Computed values

B$_{24}$Ca$_{54}$Si$_{15}$Zr$_7$ amorphous alloy | r2SCAN (remark: a learned potential made the glass) | Kubo–Greenwood ρ$_{dc}$ at 300 K 329 μΩ cm